DFT results

[r2SCAN+U] AlMoO(PO4)2 (P4/ncc): ΔE_hull = 0.0 meV/atom, D_calc = 3.23 g/cm³
[r2SCAN+U] Nb2MoO6 (P2/c): ΔE_hull = 71 meV/atom, D_calc = 5.84 g/cm³
[r2SCAN+rVV10] Cs5Bi2At (I4/mcm): ΔE_hull = 23 meV/atom, D_calc = 5.10 g/cm³, formation energy with SOC = -0.776 eV/atom
[r2SCAN+rVV10] Na3Ag2Br5 (I4/mmm): ΔE_hull = 8 meV/atom, atomisation energy per atom = 2.96 eV/atom, D_calc = 4.61 g/cm³
[r2SCAN+U] Cu3FeCmTi3O12 (R-3) (remark: One compound that might be among its lowest competing phases, FeCm5Ti4O17 (structure by analogy, space group P2_1/c, with 108 atoms in its primitive cell), went uncalculated, so the energy above the hull may be too low): ΔE_hull = 9 meV/atom
[r2SCAN+U] CuFe2(P2O7)2 (P2_1/c): ΔE_hull = 0.0 meV/atom, D_calc = 3.24 g/cm³
[r2SCAN+rVV10] C3H6ClN3O4 (Cmc21): ΔE_hull = 590 meV/atom, atomisation energy per atom = 4.02 eV/atom, D_calc = 1.85 g/cm³
[r2SCAN+rVV10] C17H13NO4 (P2_1): ΔE_hull = 190 meV/atom, atomisation energy per atom = 5.31 eV/atom, D_calc = 1.49 g/cm³
[r2SCAN+rVV10] CsAsH (C2/m): ΔE_hull = 7 meV/atom, atomisation energy per atom = 2.49 eV/atom, D_calc = 4.18 g/cm³
[r2SCAN+rVV10] EuAl2Se2S2 (Cccm): ΔE_hull = 6 meV/atom, atomisation energy per atom = 4.61 eV/atom, D_calc = 4.17 g/cm³
[r2SCAN+U] strontium chromite (SrCrO3) (P2_1/m): ΔE_hull = 36 meV/atom, D_calc = 5.41 g/cm³
[r2SCAN+U+rVV10] LiIn2CrBr6 (P2_1/c): ΔE_hull = 56 meV/atom, D_calc = 4.69 g/cm³
[r2SCAN] Ba6Gd2W3O18 (R-3m): ΔE_hull = 0.0 meV/atom, atomisation energy per atom = 6.38 eV/atom, D_calc = 7.52 g/cm³, formation energy with SOC = -3.091 eV/atom
[r2SCAN] Mg5MnSe6 (C2/m): ΔE_hull = 20 meV/atom, atomisation energy per atom = 3.61 eV/atom, D_calc = 4.40 g/cm³
[r2SCAN+rVV10] AuRhF6 (C2/m): ΔE_hull = 102 meV/atom, atomisation energy per atom = 3.26 eV/atom, D_calc = 6.75 g/cm³, formation energy with SOC = -1.402 eV/atom
[r2SCAN+rVV10] C2H4AgN3S2 (P21/c): ΔE_hull = 89 meV/atom, atomisation energy per atom = 4.16 eV/atom, D_calc = 2.67 g/cm³
[r2SCAN+rVV10] RbYCuBr5 (C2/c): ΔE_hull = 53 meV/atom, atomisation energy per atom = 3.72 eV/atom, D_calc = 4.04 g/cm³
[r2SCAN+U] Mn2O(PO4) (Pnnm): ΔE_hull = 6 meV/atom, D_calc = 3.49 g/cm³
[r2SCAN+U+rVV10] KCdVBr6 (C2/c): ΔE_hull = 37 meV/atom, D_calc = 3.97 g/cm³
[r2SCAN+rVV10] Tl2PbI4 (C2/m): ΔE_hull = 22 meV/atom, atomisation energy per atom = 2.66 eV/atom, D_calc = 6.52 g/cm³, formation energy with SOC = -0.626 eV/atom
[r2SCAN] K2Pt(CN)4 (Pccn): ΔE_hull = 8 meV/atom, atomisation energy per atom = 5.45 eV/atom, D_calc = 2.87 g/cm³, formation energy with SOC = -0.263 eV/atom
[r2SCAN+U] K3NpPu2O9 (Cm): ΔE_hull = 51 meV/atom, D_calc = 6.95 g/cm³
[r2SCAN+rVV10] La2CuInSe4 (Cmcm): ΔE_hull = 115 meV/atom, atomisation energy per atom = 4.78 eV/atom, D_calc = 5.70 g/cm³
[r2SCAN+rVV10] C18H24CuN12O10V2 (P-1): ΔE_hull = 336 meV/atom, atomisation energy per atom = 4.72 eV/atom, D_calc = 1.84 g/cm³
[r2SCAN+U] sodium manganese(II) phosphate (NaMnPO4) (Cmcm): ΔE_hull = 12 meV/atom, D_calc = 3.60 g/cm³ [experiment: NaMnPO4 (natrophilite, Pnma): density = 3.41 g/cm³ (single crystal)]
[r2SCAN+rVV10] Ge3Se2I2 (C2/m): ΔE_hull = 61 meV/atom, atomisation energy per atom = 3.14 eV/atom, D_calc = 5.22 g/cm³, formation energy with SOC = -0.202 eV/atom
[r2SCAN+U] NiAlTeO6 (P4_2nm): ΔE_hull = 57 meV/atom, D_calc = 5.75 g/cm³, formation energy with SOC = -1.729 eV/atom
[r2SCAN+U] Ca2MnPuO6 (R-3): ΔE_hull = 102 meV/atom, D_calc = 6.25 g/cm³
[r2SCAN+rVV10] Cs2SnTe2Se (C2/m): ΔE_hull = 4 meV/atom, atomisation energy per atom = 3.08 eV/atom, D_calc = 4.50 g/cm³, formation energy with SOC = -0.954 eV/atom
[r2SCAN+rVV10] C20H22MnN12O4 (P-1): ΔE_hull = 212 meV/atom, atomisation energy per atom = 4.89 eV/atom, D_calc = 1.67 g/cm³
[r2SCAN+U] SrPu4O12 (C2/m): ΔE_hull = 168 meV/atom, D_calc = 7.25 g/cm³
[r2SCAN+rVV10] CsSrAsSe4 (P21/m): ΔE_hull = 0.0 meV/atom, atomisation energy per atom = 3.50 eV/atom, D_calc = 4.43 g/cm³